DFT results

CaVHO2 (space group #140) was studied in HSE, where its magnetic moment equals 0.00 μB per formula unit.
Within r²SCAN+rVV10, Ag2Be2SnS5 (space group #4) is found to have a total magnetic moment of 0.00 μB per formula unit.